Crystal & Symmetry & Functional & States at the Fermi level [per eV per atom] \\
\hline
rhombohedral Sb$_{16}$S$_{3}$ & R$\bar{3}$m & r2SCAN+rVV10 & 0.11 \\